First-principles data

B2 Nb3 (P4/mbm); r²SCAN; per-axis rms displacement of Nb atoms from equilibrium at 0 K 0.029 Å; per-axis rms displacement of B atoms from equilibrium at 0 K 0.056 Å